r2SCAN+rVV10 gives monoclinic Bi₂OF₄ (C2/c) a magnetic moment of 0.00 μ_B/atom. r2SCAN predicts that orthorhombic europium zirconium selenide EuZrSe₃ (Pnma) has a N(EF) of 0.43 per eV per atom.